DFT results

Ga [P-1] | MACE-MPA-0 (machine-learned potential) | conventional cell volume: 57.20 Å³ | number of atoms in the cell: 3
ordered HfCuSn0.5Si0.5P [P-4m2] | PET-MAD-S 1.6 (machine-learned potential) | unit-cell volume (8 atoms): 127.9 Å³ | volume per atom: 15.99 Å³
TlAlSi2O6 [I4/mcm] | r²SCAN+rVV10 | volume of the unit cell (40 atoms): 650.4 Å³
Sr2In2O2S3 [C2/m] | r2SCAN | volume of the conventional unit cell: 381.1 Å³ | number of atoms in the cell: 18